Calculations on AlB2-type vanadium diboride with PBEsol yield a cell volume V (3 atoms) of 23.02 Å³.